DFT results

With DFT-r2SCAN, we obtain for SrEu2(PO4)2 (No. 166) a magnetisation of 0.99 T. With DFT-r2SCAN, we obtain for Fe2Ni3Al (No. 65) a magnetisation of 1.26 T and a spin polarisation at Fermi level of -39 %. With r2SCAN+rVV10, we obtain for Y3Se2 (No. 164) a magnetisation of 0.079 T and a spin polarisation at Fermi level of 2 %. With r2SCAN+rVV10, we obtain for Cs3PaPu3Se8 (No. 166) a magnetisation of 0.35 T. With r2SCAN+U, we obtain for AcCoOsO6 (No. 149) a magnetisation of 0.19 T and a spin polarisation at Fermi level of 100 %. With r2SCAN+U, we obtain for SrCa7Mn7TiO22 (Cm) a magnetisation of 0.46 T and a spin polarisation at Fermi level of 100 %. Calculations on CrTa2SeS5 (No. 8) with r2SCAN+rVV10 yield a magnetisation of 0.13 T and a spin polarisation at Fermi level of -100 %. In the lab, MnNiSi (Pnma) shows a saturation moment per atom of 0.773 μB (300 K, at 20 kOe). Calculations on MnNiSi (No. 189) with DFT-r2SCAN yield a magnetisation of 1.05 T and a spin polarisation at Fermi level of -16 %. Calculations on Sc6FeSb2 (No. 189) with DFT-r2SCAN yield a magnetisation of 0.045 T and a spin polarisation at Fermi level of 56 %. Calculations on Cs3Cu2HgCl9 (No. 164) with r2SCAN+U+rVV10 yield a magnetisation of 0.028 T and a spin polarisation at Fermi level of 13 %. With r2SCAN+rVV10, we obtain for Ba2AuGa (No. 160) a magnetisation of 0.033 T and a spin polarisation at Fermi level of 22 %. With DFT-r2SCAN, we obtain for TlReF6 (No. 12) a magnetisation of 0.18 T.